Computed values

ZnNi₄Mn [#2] | DFT-r2SCAN | cell volume (Z = 2): 136.7 Å³ | volume per atom: 11.39 Å³
Sn3Cd2S5 [C2/m] | DFT-HSE06 | volume of the unit cell (20 atoms): 460.7 Å³
WV [#65] | DFT-PBEsol | cell volume V: 57.56 Å³ | number of atoms in the cell: 4
SO2F2 [P41212] | r²SCAN+rVV10 | unit cell volume (20 atoms): 283.0 Å³